First-principles data

Fe5PtPdNi (Amm2) by DFT (PBEsol) => volume 12 Å^3/atom
tetragonal Heusler Rh2FeSn by HSEsol => volume 15 Å^3/atom
Sn0.875Rh0.125S (Pnma), random solid solution by r2SCAN+rVV10 (remark: The cell didn't keep the structure that is given, since its atoms moved up to 1.4 Å from their sites, so its values are those of a distorted form) => volume 24 Å^3/atom
Hf2Zn (I4/mmm) by r2SCAN meta-GGA => volume 20 Å^3/atom